Simulation summary

WC gives Ba2N (space group R-3m) a resistivity times mean free path, ρλ (in the basal plane) of 21.24 10⁻¹⁶ Ω m² and a resistivity times mean free path, ρλ (along c) of 198.3 10⁻¹⁶ Ω m².
GGA-PBE predicts that the rubidium potassium lanthanum sulfide RbKLa2S4 (space group C2/m, No. 12) (remark: doubtful) has an electron effective mass of 0.71 m_e.
r²SCAN predicts that BaPbSn2 intermetallic (space group R-3m, No. 166) has a theoretical band gap of 0.00 eV.
GGA-PBE predicts that In2PSb (space group R3m, No. 160) (cell parameters taken from In2PAs) has a density of states within about 0.2 eV of the Fermi level of 0.037 states/eV per atom.
r2SCAN+rVV10 gives PtHg intermetallic (space group R-3m, No. 166) a magnetic moment of 0.00 μB/atom.
LDA gives the lead zinc selenide PbZnSe2 (space group P-4m2, No. 115) a volume of 28.5 Å³/atom.
r2SCAN+U predicts that the chromium vanadium molybdenum oxide CrVMo2O6 (space group R3, No. 146) has a density of 5.93 g/cm³ and an energy above competing phases of 7 meV/atom.
r²SCAN predicts that Ti2BS (space group R-3m, No. 166) has a magnetic moment of 0.00 μB/atom.
r2SCAN+rVV10 gives the barium strontium cadmium antimonide BaSrCdSb2 (space group Cmc21, No. 36) (remark: without LO-TO splitting) a highest zone-center phonon of 156 cm-1.
r²SCAN gives Li6AsF3 (space group P-3, No. 147) a magnetic moment of 0.00 μB/atom.
r²SCAN predicts that SnLuSbO6 (space group P312, No. 149) has an electron effective mass of 0.36 m_e.
r²SCAN predicts that the manganese iron germanide MnFeGe (space group P4/nmm, No. 129) has a density of 7.50 g/cm³, an energy above competing phases of 25 meV/atom, a cohesive energy of 4.06 eV/atom and a states at Fermi level of 0.51 per eV per atom.
r²SCAN predicts that Na11Hg2Cd2 intermetallic (space group Cmm2, No. 35) has a width of the hyperbolic range of photon energy of 0.00 eV, a chroma C* of 5, a lightness L* of 91, a redness a* of 0.00, a yellowness b* of 5 and a least plasma energy over polarisations of 3.93 eV.
r2SCAN+U+rVV10 predicts that the thallium iron chloride TlFeCl3 (space group Cmmm, No. 65) has a theoretical least direct gap of 2.84 eV.
PBE force theorem gives the rubidium nickel palladium fluoride RbNiPdF5 (space group Amm2, No. 38) (transition: Néel) a Curie-Weiss temperature by the force theorem of -487 K, a magnon bandwidth by the force theorem of 361 meV and a magnon speed by the force theorem of 99.3 km/s.
r2SCAN+rVV10, from the Fermi surface predicts that the magnesium nickel palladium antimonide Mg2NiPdSb2 (space group R3m, No. 160) has a mean plasma frequency of 5.61 eV.